Calculated properties

We ran r2SCAN+rVV10 on Tl5GaS4 (Pmmn) and found that its atomic volume is 28.9 Å³ per atom.
We ran DFT-PBEsol on CrAl₂Ga₂ (Fmmm) and found that its atomic volume is 17.6 Å³ per atom.
We ran r2SCAN+U+rVV10 on CeAg₂CuCl₈ (P1̄) and found that its atomic volume is 24.1 Å³ per atom.
When ScV₂ (I4/mmm) is calculated with DFT (r2SCAN), the atomic volume is 17.4 Å³ per atom.